Computed values

crystal, symmetry, system, theory, result
MgCaSi2O6, No. 15, "F_O center, Wyckoff site 8f, x = 0.13, y = 0.1, z = 0.69", r2SCAN with HSE06 band edges, transition level above valence band (+1/-1) 5.05 eV; transition level below conduction band (+1/-1) 1.45 eV
ZnAg2Pd, No. 123, -, r²SCAN, unscreened plasma energy of free electrons 6.18 eV; least unscreened plasma energy over polarisations 4.78 eV; plasmonic quality −ε1/ε2 at 633 nm 0.72; sunlight absorbed by an opaque piece 31 %; daylight through a 10 nm film 32 %; width of hyperbolic range 0.00 eV
wolframite-type TaScO4, -, -, HSE12s, calculated band gap 6.20 eV
Li2CdSiSe2STe, Cm, -, r²SCAN, mean distance from Se to its 4 nearest neighbours 2.517 Å; mean distance from S to its 4 nearest neighbours 2.395 Å